colquiriite-type LiCaCrF$_6$; r²SCAN+U; rms displacement along one axis at 0 K (Li) 0.087 Å; rms displacement along one axis at 0 K (Ca) 0.048 Å; rms displacement along one axis at 0 K (Cr) 0.040 Å; rms displacement along one axis at 0 K (F) 0.064 Å
Ba2PtAgN (P4/mmm); PBEsol; bulk modulus 63 GPa
Mo0.75W0.25S2 on WTeSe; r²SCAN+rVV10 with HSE06 band edges (remark: this method failed a lab check: barrier for holes); hole barrier from the lower sheet into the upper 0.752 eV
SrBeF$_4$ (P2$_1$/c), electron carriers; r²SCAN + SOC; Seebeck coefficient at 300 K (doping 1e+18 per cm³) -416 μV/K; Seebeck coefficient at 300 K (doping 1e+19 per cm³) -224 μV/K; Seebeck coefficient at 300 K (doping 1e+20 per cm³) -74 μV/K
GaSBr$_7$ (Pc); r²SCAN+rVV10; field gradient Vzz (Ga) -1.62 ×10²¹ V/m²; field gradient's asymmetry (Ga) 0.36; quadrupole coupling size (Ga) 6.70 MHz; highest NQR line (Ga) 3.42 MHz; field gradient Vzz (S) -13.6 ×10²¹ V/m²; field gradient's asymmetry (S) 0.23
LiHgSnI$_3$ (P2$_1$/m); r²SCAN+rVV10; formation energy -0.63 eV/atom
MgInAlF6 (P312), holes; HSE06 + SOC; Seebeck coefficient at 600 K (doping 1e+18 per cm³) 721 μV/K; Seebeck coefficient at 600 K (doping 1e+19 per cm³) 523 μV/K; Seebeck coefficient at 600 K (doping 1e+20 per cm³) 327 μV/K; Seebeck coefficient at 600 K (doping 1e+21 per cm³) 150 μV/K
La$_2$(CN$_2$)NCl (Cmmm), electron carriers; HSE06 + SOC; highest power factor over relaxation time (with a coefficient of at least 100 microvolt per K, 300 K) 3.8 ×10¹⁰ W/(m K² s)
Sc$_4$GeO$_8$ (C2/m), keeping the Ga$_4$GeO$_8$ lattice; PBEsol; lowest optical phonon at the zone centre (negative if imaginary) 123.4 cm⁻¹; mean electronic relative permittivity 4.530; long-wavelength refractive index (mean over directions) 2.128
AgGaTeS (Cc); r²SCANh; static dielectric constant 10.2
La$_7$Co$_3$ (P6$_3$mc); r2SCAN; density 7.00 g/cm³
xenotime-type HoAsO$_4$, Ce substitutional on Ho; r²SCAN with HSE06 band edges; zero phonon line (hole capture at charge 0) 3.22 eV; relaxation energy (hole capture at charge 0) 0.81 eV; mean phonon energy (hole capture at charge 0) 70 meV; lower bound on the Huang Rhys factor (hole capture at charge 0) 11.7; classical barrier to nonradiative capture (hole capture at charge 0) 1.78 eV; emission peak if radiative (hole capture at charge 0) 2.41 eV
SmOs2 (P63/mmc); r2SCAN; colour CIELAB (L*) 83; colour CIELAB (a*) 3; colour CIELAB (b*) 2; colour CIELAB (C*) 4
ilmenite-type KSbO$_3$, 300 K; r2SCAN; lattice thermal conductivity within one 100 nm grain (a) 5.3 W/(m K); lattice thermal conductivity within one 100 nm grain (b) 5.3 W/(m K); lattice thermal conductivity within one 100 nm grain (c) 1.8 W/(m K)
V$_2$Ru$_2$Ga (Cmcm); r2SCAN; states at the Fermi level 0.37 per eV per atom
InBi3STe5 (Cm); r2SCAN (remark: doubtful); electron effective mass 0.19 m_e